Task: estimate the r²SCAN result for rhombohedral Y2Fe17N3 (R-3m) (remark: metallic, and in good metals electrons carry most of the heat).
Answer: bulk/shear modulus ratio 1.76, v_l 6.20 km/s, transverse acoustic velocity 3.53 km/s, Debye sound velocity v_D 3.92 km/s, Θ_D 503 K and κ_L,min 1.4 W/m·K

Q: What does r2SCAN+SOC give for VNi3Pt (Cm)?
A: The spin magnetization is 0.20 T.

Task: estimate the r²SCAN result for Li3B7O12 (P-1).
Answer: elastic stiffness constant C44 20.6 GPa, elastic stiffness constant C55 34.5 GPa, elastic stiffness constant C66 78.8 GPa, elastic stiffness constant C14 -12.9 GPa, elastic stiffness constant C15 8.6 GPa and elastic stiffness constant C16 -20.4 GPa

Task: estimate the HSE06 result for WC-type NbN (P-6m2) (at 7.5 GPa).
Answer: calculated band-gap energy 0.00 eV
Experimentally, NbN (δ, cubic, Fm-3m) at ambient pressure has a band gap of 0 eV (a metal, no gap).

Task: estimate the r²SCAN result for NbRu6Al5 (Immm).
Answer: elastic stiffness constant C11 387 GPa, elastic stiffness constant C12 158 GPa, elastic stiffness constant C13 137 GPa, elastic stiffness constant C22 377 GPa, elastic stiffness constant C23 158 GPa and elastic stiffness constant C33 390 GPa

Q: What does r²SCAN give for PbPdF4 (I4/mcm)?
A: The highest infrared-active longitudinal optical mode frequency is 543 cm-1.

Task: estimate the LDA result for KO (Cmce).
Answer: orientationally averaged effective hole mass (harmonic average) 3.485 m_e

Task: estimate the r²SCAN result for the Sc4RhPt2Zn(10-11) surface (R-3m) (terminated by half a layer of Zn, with Sc beneath).
Answer: E_surf 1.42 J/m^2

Task: estimate the r²SCAN result for MgAu5Bi (P4/mmm).
Answer: per-atom electron population of the occupied Au(5d) states 9.7, centroid of the occupied Au 5d PDOS (E_F = 0) -4.63 eV, per-atom electron population of the occupied Bi(6s) states 2.0, centroid of the occupied Bi 6s PDOS (E_F = 0) -11.00 eV, per-atom electron population of the occupied Bi(6p) states 3.3 and centroid of the occupied Bi 6p PDOS (E_F = 0) -3.20 eV

Q: What does r2SCAN+rVV10 give for SrLaCuTeSe2 (Cmcm)?
A: The magnitude of the La quadrupole coupling constant is 21.6 MHz, the highest NQR transition frequency for La is 4.56 MHz, the V_zz(Cu) is 1.25 ×10²¹ V/m², the electric field gradient asymmetry η at the copper nucleus is 0.86, the magnitude of the Cu quadrupole coupling constant is 6.65 MHz and the highest NQR transition frequency for Cu is 3.71 MHz.

Task: estimate the r2SCAN with HSE06 band edges result for Ga vacancy in AgCd2GaS4 (Pmn21) (remark: further charges may be stable).
Answer: E(3+/2+) - E_VBM 0.16 eV, E_CBM - E(3+/2+) 2.06 eV, E(2+/+) - E_VBM 0.31 eV, E_CBM - E(2+/+) 1.91 eV, E(+/-) - E_VBM 1.05 eV and E_CBM - E(+/-) 1.17 eV

Q: What does r2SCAN+rVV10 give for the antifluorite Na2Te(111)/rhombohedral LaAlO3(0001) interface?
A: The W_sep is 0.68 J/m^2, the shortest interatomic distance across the interface is 2.20 Å and the interfacial dipole energy is 0.37 eV.

Q: What does HSE06 give for the PbPo(110) surface (Fm-3m) (terminated by half a layer of PbPo, with PbPo beneath, from the bulk band edges)?
A: The CBM depth below vacuum is 4.08 eV.

Q: What does r²SCAN give for CoIr5Al6 (Cmmm)?
A: The elastic stiffness constant C44 is 143 GPa, the elastic stiffness constant C55 is 144 GPa and the elastic stiffness constant C66 is 93.5 GPa.

Task: estimate the r2SCAN+rVV10 result for TlU2Se6 (Immm).
Answer: per-atom electron population of the occupied Se(4p) states 4.2 and centroid of the occupied Se 4p PDOS (E_F = 0) -2.81 eV

Task: estimate the r²SCAN result for EuAu2Ge2 (I4/mmm).
Answer: Eu spin moment magnitude (with SOC) 6.78 Bohr magnetons

Task: estimate the r2SCAN+rVV10 result for AgAlGeSe4 (I-4) (temp. 300 K).
Answer: cubic-to-harmonic force ratio in percent at classical thermal displacements 19, percent 4-phonon contribution to τ⁻¹ of heat-carrying phonons 15 and coherences' conductivity κ_C as a percentage of total lattice thermal conductivity 3

Q: What does r2SCAN+rVV10 give for the cubic NiMnSb(100)/D022 NbGa3(001) interface?
A: The W_sep is 2.89 J/m^2, the shortest interatomic distance across the interface is 2.24 Å and the work function of the film minus that of the substrate is -0.69 eV.

Task: estimate the r2SCAN+rVV10 result for the cubic TaN(100)/rhombohedral RbErS2(10-14) interface.
Answer: shortest interatomic distance across the interface 2.28 Å and interfacial dipole energy 0.89 eV

Task: estimate the r²SCAN result for Ag2Au5Zn5 (C2/m).
Answer: formation energy -0.16 eV/atom

Task: estimate the HSEsol result for neutral Ni on the Pt site (5-fold site) in Ca2Pt3NiGe4 (P-4m2) (30-site supercell).
Answer: average DOS within approximately ±0.4 eV of the Fermi level 0.377 states/eV per atom

Q: What does r2SCAN+rVV10 give for C12H10Br2N2Zn (P-1)?
A: The average Bader volume per N atom is 13.3 Å3, the average Bader volume per H atom is 6.5 Å3, the average Bader volume per Zn atom is 12.9 Å3, the average Bader volume per C atom is 10.5 Å3 and the average Bader volume per Br atom is 41.0 Å3.

Task: estimate the r2SCAN+rVV10 result for Pt3IrTe8 (C2/m).
Answer: ρλ product along the least favorable axis 51.3 ×10⁻¹⁶ Ω m²

Task: estimate the r2SCAN+U result for Mn7F18 (P-1).
Answer: convex hull distance ΔE_hull 48 meV atom⁻¹ and mass density 3.20 g/cm3

Task: estimate the the study of a defect (r2SCAN, along one configuration coordinate) result for Sr replacing Y in M'-YTaO4.
Answer: defect emission linewidth (FWHM) at T = 300 K 0.74 eV and total Huang-Rhys (HR) factor of the defect centre 21.6

Q: What does HSE06 give for Na2SnF6 (P42/mnm)?
A: The calculated band-gap energy is 7.67 eV.

Q: What does HSE06 give for ordered Cs0.75Na0.25Au (I-43m)?
A: The calculated band-gap energy is 1.92 eV.

Q: What does r²SCAN give for the Hg2GeO4(111) surface (Fddd) (Hg-terminated, with O beneath)?
A: The occupied surface-state energy relative to the VBM is 0.15 eV and the tensile surface stress τ averaged over in-plane directions is -0.4 N/m.

Task: estimate the r2SCAN+rVV10 result for ordered Hg0.75Cd0.25Te (Pmn21) (temp. 300 K).
Answer: lattice thermal conductivity (k_L) 0.42 W/m·K, isotopically pure lattice thermal conductivity 0.42 W/m·K, lattice thermal conductivity at a grain size of 100 nm 0.36 W/m·K, lattice component of thermal diffusivity 0.36 mm²/s, constant-volume heat capacity 1.17 MJ/(m³ K) and heat-capacity-weighted relative anharmonic linewidth (% of phonon frequency) 7.5

Task: estimate the r2SCAN+rVV10 shifted to the HSE06 gap result for K2AgVS4 (Fddd).
Answer: zero-frequency electronic refractive index 2.29, ion-clamped dielectric constant 5.25, index of refraction n for 589 nm light 2.55, birefringence in the long-wavelength limit 0.148, birefringence value (Δn) at λ = 589 nm 0.181 and direct absorption onset at α = 1 μm⁻¹ 2.44 eV

Task: estimate the r2SCAN+rVV10 with HSE06 band edges result for orthorhombic Cs2Se3(010)/orthorhombic Sb2S3(100).
Answer: band offset VBM(film) − VBM(substrate) 0.84 eV and band offset CBM(film) − CBM(substrate) 0.69 eV

Task: estimate the PBEsol result for Ni3As2 (Pnma).
Answer: magnetic moment per atom 0.00 μB per atom